We ran r2SCAN meta-GGA on monoclinic V₂NbTlO₈ (space group Pc) and found that its density is 4.50 g cm⁻³, its formation energy ΔE_cp relative to the most competing phases is 60 meV atom⁻¹ and its cohesive energy of the solid is 5.80 eV per atom.

We ran r2SCAN meta-GGA on cubic NbTlF₃ (space group Pm3̄m) and found that its density is 7.03 g cm⁻³, its cohesive energy of the solid is 4.40 eV per atom and its N(E_F) is 0.40 per eV per atom.

When orthorhombic Ga₄FeY (space group Pmma) is calculated with r2SCAN meta-GGA, the density is 6.90 g cm⁻³, the formation energy ΔE_cp relative to the most competing phases is 68 meV atom⁻¹, the cohesive energy of the solid is 3.73 eV per atom and the N(E_F) is 0.33 per eV per atom.

We ran r2SCAN meta-GGA on hexagonal Na₃B₄N₅ (space group P6̄) and found that its density is 1.92 g cm⁻³, its formation energy ΔE_cp relative to the most competing phases is 101 meV atom⁻¹ and its cohesive energy of the solid is 5.24 eV per atom.

When monoclinic Zn₅N₂Te₂ (space group C2) is calculated with r2SCAN meta-GGA, the density is 5.02 g cm⁻³ and the cohesive energy of the solid is 2.59 eV per atom.

We ran r2SCAN meta-GGA on rhombohedral Cu₂Li₃P₂ (space group R3̄m) and found that its density is 3.47 g cm⁻³, its formation energy ΔE_cp relative to the most competing phases is 32 meV atom⁻¹, its cohesive energy of the solid is 3.30 eV per atom and its N(E_F) is 0.18 per eV per atom.

When rhombohedral CrNaSe₂ (space group R3̄m) is calculated with r2SCAN meta-GGA, the density is 4.67 g cm⁻³, the formation energy ΔE_cp relative to the most competing phases is -95 meV atom⁻¹ and the cohesive energy of the solid is 3.51 eV per atom.

When ZnSi2S5 (space group C222) is calculated with r2SCAN meta-GGA, the density is 2.77 g cm⁻³, the formation energy ΔE_cp relative to the most competing phases is 36 meV atom⁻¹ and the cohesive energy of the solid is 3.98 eV per atom.